BaGdCuSe₃ [Cmcm, no. 63], temp. 600 K / r2SCAN+rVV10 / median mean free path of heat-carrying phonons: 10 nm / median v_g of heat-carrying phonons: 1.8 km/s / median relaxation time of heat-carrying phonons: 5.7 ps
Nb₄Mn₆NiBe [P3̄m1, no. 164], (101̄2) facet, spin polarisation off / PBEsol / surface formation energy: 3.36 J/m^2
Mg2CdO3 [Cc] / r2SCAN / energy above the convex hull: 126 meV/atom / atomisation energy per atom: 4.44 eV/atom / mass density: 4.40 g/cc
ScTa(PO₄)₂(SO₄) [Cc, no. 9] / r2SCAN / volume: 14.6 Å³/atom
C₆H₁₂O₁₄P₂Zn [P1̄, no. 2], electrons in the conduction band / r2SCAN+SOC / Seebeck coefficient (1e+18 cm⁻³ doping, 900 K): -747 μV/K / Seebeck coefficient (1e+19 cm⁻³ doping, 900 K): -548 μV/K / Seebeck coefficient (1e+20 cm⁻³ doping, 900 K): -349 μV/K / Seebeck coefficient (1e+21 cm⁻³ doping, 900 K): -142 μV/K
Ag₃Ni(PO₄)₂ [C2/m, no. 12] / r2SCAN+U / magnetisation μ_0M: 0.073 T / spin polarization P at the Fermi energy: 73 %
BeZnS2 [I-42d] / r2SCAN / lowest optical phonon frequency at Γ (imaginary shown as negative): 117.3 cm⁻¹ / average lattice thermal conductivity at room temperature: 19.80 W m-1 K-1 / lattice thermal conductivity perpendicular to the c axis at room temperature: 20.00 W m-1 K-1 / c-axis lattice thermal conductivity at room temperature: 19.41 W m-1 K-1 / average κ_L at room temperature (isotopically pure): 20.89 W m-1 K-1
Sr₂OTe [Cmcm, no. 63], (110) facet, 12.2 Å thick / PBEsol / surface ionization potential (IP): 4.37 eV
β-Ga₂O₃ [C2/m, no. 12], Be_Ga-Li_Ga complex / HSE06 / acceptor ionization energy (0/−): 1.25 eV / (0/−) acceptor level below the conduction band: 2.93 eV / (−/2−) double acceptor level above the valence band: 1.89 eV / (−/2−) double acceptor level below the conduction band: 2.29 eV / (2−/3−) triple acceptor level above the valence band: 2.30 eV / (2−/3−) triple acceptor level below the conduction band: 1.89 eV
Sr₂Cu₃O₅ [Cmmm, no. 65], Br_O center (site 1 of 3), with 20% bromine / PBEsol+DMFT / largest long-lived d-shell local moment in the paramagnetic state: 0.287 Bohr magnetons / largest instantaneous d-electron local moment: 0.896 Bohr magnetons
α-GaPO₄ [P3₁21, no. 152] / Boltzmann equation in r2SCAN / ratio of coherence conductivity κ_c to total lattice thermal conductivity κ_L at room temperature (BTE with the r2SCAN functional): 11.27 % / anisotropy factor κ_lat(max)/κ_lat(min) at room temperature from the BTE with the r2SCAN meta-GGA: 1.87 / minimum principal component of κ_ph(300 K) from the BTE at the r²SCAN level: 2.43 W m-1 K-1 / mean phonon Γ/ω at room temperature (r2SCAN BTE): 2.82 % / directionally averaged lattice contribution to the thermal conductivity at room temperature (DFT, r2SCAN): 3.14 W m-1 K-1
BaCeAs2 [R-3m], temperature: 600, bands: hse06, carriers: holes, doping: 19 / phonons at Γ and the response to a field (r2SCAN+rVV10) / static dielectric constant ε_s (AMSET input): 28.5 / effective PO phonon energy ħω_PO: 23 meV